DFT results

With r²SCAN+D3(BJ)-ATM, we obtain for a nanosheet of 2H-tantalum disulfide (No. 194) (5L) a cleavage energy of 0.33 J/m2.
Calculations on a sheet of BiSbTe3 (R3m) (3 layers) with PET-MAD-S 1.6+D3(BJ) (machine-learned potential) yield a cleavage energy of 0.35 J/m2.
Calculations on a nanosheet of GaS (gallium(II) sulfide) (No. 160) (thickness 1 layer) with PET-MAD-S 1.6+D3(BJ) (machine-learned potential) yield a cleavage energy of 0.30 J/m2.
With PBE+D3(BJ), we obtain for a sheet of Mo3S4Se2 (Cm) (2 layers) a cleavage energy of 0.58 J/m2.
With SevenNet-l3i5+D3(BJ) (machine-learned potential), we obtain for a nanosheet of CuHFCl (No. 160) (2L) a cleavage energy of 0.58 J/m2.
Calculations on a nanosheet of GeSb2Te4 (GST124) (No. 160) (thickness 1 layer) with rev-vdW-DF2 yield a cleavage energy of 0.39 J/m2.
With PBE+D3, we obtain for a nanosheet of Sn3ZnO4 (No. 38) (2L) a cleavage energy of 0.37 J/m2.
Calculations on a nanosheet of ZrNI (zirconium nitride iodide) (No. 166) (2L) with r²SCAN+rVV10 yield a cleavage energy of 0.27 J/m2.
With MACE-MPA-0+D3(BJ) (machine-learned potential), we obtain for a sheet of BiSb3Te6 (Cm) (1 layer) a cleavage energy of 0.50 J/m2.
With PBE+D3(BJ), we obtain for a nanosheet of InSe (indium monoselenide) (No. 160) (3L) a cleavage energy of 0.31 J/m2.
Calculations on a sheet of SnSSe (P3m1) (2 layers) with optB88-vdW yield a cleavage energy of 0.36 J/m2.
Calculations on a sheet of PbSi4C4Sn (R3m) (2 layers) with rev-vdW-DF2 yield a cleavage energy of 0.51 J/m2.
Calculations on a nanosheet of HfNI (hafnium nitride iodide) (No. 166) (2L) with PBE+D3(BJ) yield a cleavage energy of 0.37 J/m2.
Calculations on a nanosheet of ordered Bi2S1.5Se1.5 (No. 12) (thickness 1 layer) with PBE+D3(BJ) yield a cleavage energy of 0.36 J/m2.
With r²SCAN+rVV10, we obtain for a nanosheet of ZrPI (No. 156) (thickness 1 layer) a cleavage energy of 0.35 J/m2.
Calculations on a nanosheet of NbWN2Cl2 (No. 8) (thickness 1 layer) with LDA yield a cleavage energy of 0.41 J/m2.
Calculations on a nanosheet of ordered GaSe0.5S0.5 (No. 156) (thickness 1 layer) with PET-MAD-S 1.6+D3(BJ) (machine-learned potential) yield a cleavage energy of 0.30 J/m2.
Calculations on a nanosheet of ordered TiNCl0.75Br0.25 (No. 42) (thickness 1 layer) with vdW-DF2 yield a cleavage energy of 0.30 J/m2.
With LDA, we obtain for a nanosheet of GeBi2Te4 (No. 166) (2L) a cleavage energy of 0.36 J/m2.
Calculations on a nanosheet of ordered Sb2Se0.5Te2.5 (No. 10) (3L) with MACE-MPA-0+D3(BJ) (machine-learned potential) yield a cleavage energy of 0.48 J/m2.
Calculations on a nanosheet of ordered W0.5Mo0.5O3 (No. 26) (2L) with rev-vdW-DF2 yield a cleavage energy of 0.32 J/m2.
Calculations on a nanosheet of α-germanium selenide (No. 62) (2L) with rev-vdW-DF2 (remark: doubtful) yield a cleavage energy of 0.48 J/m2.
Calculations on a nanosheet of MoSeTe (No. 164) (2L) with optB88-vdW yield a cleavage energy of 0.41 J/m2.
With PET-MAD-S 1.6+D3(BJ) (machine-learned potential), we obtain for a nanosheet of ordered Hf0.6Zr0.4S2 (No. 12) (2L) a cleavage energy of 0.35 J/m2.
Calculations on a nanosheet of TaSe2 (tantalum diselenide) (No. 194) (5L) with PBE+D3(BJ) yield a cleavage energy of 0.58 J/m2.
Calculations on a nanosheet of SnPtS4 (No. 10) (2L) with PBE+D3(BJ) yield a cleavage energy of 0.44 J/m2.
With SevenNet-0+D3(BJ) (machine-learned potential), we obtain for a nanosheet of ordered BiSbSe1.5Te1.5 (No. 8) (2L) a cleavage energy of 0.46 J/m2.
With PET-OMAD-S+D3(BJ) (machine-learned potential), we obtain for a nanosheet of 1T-hafnium disulfide (No. 164) (5L) a cleavage energy of 0.69 J/m2.
With LDA, we obtain for a nanosheet of PtNiS2 (No. 160) (thickness 1 layer) a cleavage energy of 0.48 J/m2.
With r²SCAN+D3(BJ), we obtain for a sheet of BiSb3Se2Te4 (Cm) (2 layers) a cleavage energy of 0.32 J/m2.
Calculations on a nanosheet of In2S3 (indium sulfide) (No. 166) (thickness 1 layer) with PET-OMat-S+D3(BJ) (machine-learned potential) yield a cleavage energy of 0.34 J/m2.
Calculations on a nanosheet of rhombohedral boron nitride (4L) with rev-vdW-DF2 yield a cleavage energy of 0.39 J/m2.